First-principles data

formula; space group; system; functional; remark; result; experimental value
Ag₂OF₃; P1̄; -; r2SCAN+rVV10 shifted to the HSE06 gap; -; "refractive index in the long-wavelength limit 2.48; optical dielectric constant 6.14; optical birefringence (λ → ∞) 1.230; Δn(589 nm) 4.197; photon energy hν at the 1 per micron onset of direct absorption 1.84 eV"; -
epsilon-cobalt metal; P4₁32; biaxially strained by -1.2% in the (001) plane; HSE06; -; calculated energy band gap 0.0 eV; unstrained Co (phase not stated): band gap = 0 eV (a metal, no gap)
P42/mnm IrO2(110) on Fm-3m LiBr(100); -; -; r2SCAN+rVV10 with HSE06 band edges; this method failed a lab check: a barrier's change between two metals on one substrate; "n-type Schottky barrier height 3.97 eV; p-type Schottky barrier height 2.16 eV"; -
LuCuSi; P6₃/mmc; -; LDA; -; DOS near EF (about ±0.4 eV) 0.415 states/eV per atom; -
RhMoO₄; I4₁md; -; r2SCAN+U shifted to the HSE06 gap; -; "refractive index in the long-wavelength limit 3.23; optical dielectric constant 10.4; refractive index at 589 nm 4.00; optical birefringence (λ → ∞) 0.101; Δn(589 nm) 1.277; photon energy hν at the 1 per micron onset of direct absorption 1.60 eV"; -
Mg₃Y₄Co₂; P2/m; under uniaxial strain of +0.75% in the [100] direction; LDA; -; DOS near EF (about ±0.2 eV) 0.866 states/eV per atom; -
KVO2(SeO4)·3H2O; P21; -; r²SCAN; -; hole effective mass along b 28 mₑ; -
Co₄Pt₄Ni; I4/mmm; -; HSE06; -; "DOS near EF (about ±0.2 eV) 0.459 states/eV per atom; spin polarization ratio near the Fermi energy -38.08 %; largest atomic spin magnetic moment 2.243 Bohr magnetons"; -
TaNb₃BiN₃; Cm; -; PBEsol; -; lowest q = 0 optical phonon frequency ν_opt (minus sign if imaginary) 59.90 cm-1; -
ZnMn₂(PO₄)₂·H₂O; P2₁/c; -; r2SCAN+U; -; "formation energy relative to the convex hull 0.0 meV atom⁻¹; ρ_calc 3.67 g cm⁻³"; -
Ag4SbSe; P4/mmm; -; r²SCAN; -; "electric field gradient (EFG) Vzz at silver nuclei 1.56 ×10²¹ V/m²; asymmetry parameter η of the Ag EFG tensor 0.53; electric field gradient (EFG) Vzz at antimony nuclei -8.33 ×10²¹ V/m²; asymmetry parameter η of the Sb EFG tensor 0.00; Sb quadrupolar coupling constant CQ (absolute value) 109 MHz; max. NQR freq. (Sb) 32.8 MHz"; -
La₄Al₂O₉; P2₁/c; Alᵢ; HSE06; -; "ε(+3/+1) − Ev 4.09 eV; Ec − ε(+3/+1) 1.62 eV"; -
C2H2N6O4; P21/c; -; HSE06+D3(BJ); -; calculated energy band gap 5.0 eV; -
europium dihydride (EuH₂); Pnma; -; r2SCAN and HSE06; -; "frequency of the most intense IR-active phonon 601 cm-1; integrated molar absorption coefficient of the strongest IR band 1393 km/mol; infrared intensity sum 5412 km/mol; highest polar LO phonon frequency 1129 cm-1"; -
Mg₃Nb₆O₁₁; P3̄m1; -; r²SCAN; -; "vibrational free energy at 50 K 69 meV atom⁻¹; vibrational free energy at 100 K 68 meV atom⁻¹; vibrational free energy at 200 K 62 meV atom⁻¹; vibrational free energy at 298 K 49 meV atom⁻¹; vibrational free energy at 600 K -27 meV atom⁻¹; vibrational free energy at 1000 K -184 meV atom⁻¹"; -
Ca4Hf4O11; Pm; at 600 K; r²SCAN; -; "grain-interior phonon thermal conductivity parallel to a at 100 nm grain size 1.9 W/(m K); intragrain lattice thermal conductivity along b for a grain size of 100 nm 1.6 W/(m K); single-grain lattice thermal conductivity κl (c axis, 100 nm grain) 1.8 W/(m K)"; -
Be3Hg2ZnTe6; P3m1; -; SevenNet-l3i5+D3(BJ) (machine-learned potential); -; formation energy from the elements -0.2 eV atom⁻¹; -
AuSbSe₃; C2/m; -; r2SCAN+rVV10; -; "elastic stiffness C44 16.6 GPa; elastic stiffness C55 18.8 GPa; elastic stiffness C66 9.3 GPa; elastic stiffness C15 1.6 GPa; elastic stiffness C25 -3.8 GPa; elastic stiffness C35 -19.8 GPa"; -
ordered ScGa₄.₅Al₀.₅; P4/mmm; -; r²SCAN; -; "electric field gradient (EFG) Vzz at aluminum nuclei 0.71 ×10²¹ V/m²; asymmetry parameter η of the Al EFG tensor 0.00; Al quadrupolar coupling constant CQ (absolute value) 2.51 MHz; max. NQR freq. (Al) 0.752 MHz"; -
Ba₂GeSb₂; P2₁/c; -; HSE06; -; calculated energy band gap 0.7 eV; -
RbTh₂Se₆; Immm; -; r2SCAN+rVV10; -; "Th quadrupolar coupling constant CQ (absolute value) 915 MHz; max. NQR freq. (Th) 273 MHz"; -
(010) Ca₂ZrSi₄O₁₂ surface; P2₁/m; terminated by half a plane of CaO₂, with Si₂O beneath, from the bulk band edges; r²SCAN; -; surface electron affinity χ 2.1 eV; -
CoGeTe; Pbca; I_Te; r2SCAN with HSE06 band edges; -; "ε(+1/0) − Ev 0.78 eV; Ec − ε(+1/0) 0.01 eV"; -
BaAuP; Cmcm; -; r2SCAN+rVV10; -; "ratio of absorption cross-section to particle volume for a small sphere suspended in water at wavelengths of 400 to 700 nm 9.6 μm²/μm³; ratio of absorption cross-section to particle volume for a small sphere suspended in water at wavelengths of 700 to 1350 nm 2.8 μm²/μm³"; -
Na₃HfTaSi₃O₁₂; Cc; -; HSE06; -; calculated energy band gap 5.7 eV; -
AgSi₂BO₆; C2/c; -; r²SCAN; -; "effective mass of holes at 9° to the ab-plane normal 2.3 mₑ; hole effective mass along b 5.6 mₑ; hole band mass in a direction inclined at 9° to [100] 8.5 mₑ"; -
Sc3AsTe; P21/m; Bi substituting for Sc (12-fold site), 1 in 18; r²SCAN; -; DOS near EF (about ±0.4 eV) 0.698 states/eV per atom; -
ordered MgTe₀.₈Se₀.₂; P3m1; V_Te, 1b site (1/3, 2/3, 0.82), under the growth conditions most favorable for the defect; r2SCAN+rVV10 with HSE06 band edges; further charges may be stable; formation energy for EF in the middle of the band gap 1.21 eV; -
AgNi4S8; F-43m; -; HSE06; -; "largest absolute integrated magnetization in any Ni atomic sphere 0.65 Bohr magnetons; largest absolute integrated magnetization in any S atomic sphere 0.18 Bohr magnetons"; -
a-Al₀.₄₂₈₆N₀.₁₄₂₉O₀.₄₂₈₆; -; La_Al; HSE06; "this method missed its lab check in oxides; a learned potential made the glass; only 2 of 6 sites gave a value"; "std. dev. over sites, vertical level vs. VBM, 0 → +1 0.07 eV; std. dev. over sites, vertical level vs. VBM, -1 → 0 0.13 eV"; -
Ce3Pt3InSn2; Amm2; -; r²SCAN; -; "number of electrons in occupied 5s states per In atom 1.1; indium 5s band centre (filled states only, Fermi level at zero) -5.74 eV; number of electrons in occupied 5p states per In atom 2.1; indium 5p band centre (filled states only, Fermi level at zero) -2.52 eV; number of electrons in occupied 5s states per Sn atom 1.3; tin 5s band centre (filled states only, Fermi level at zero) -7.68 eV"; -
RbKAl2Sn2; P4mm; -; r²SCAN; -; "ε2 at 3 eV excluding the intraband (Drude) term 19; ε2 at 5 eV excluding the intraband (Drude) term 4.1"; -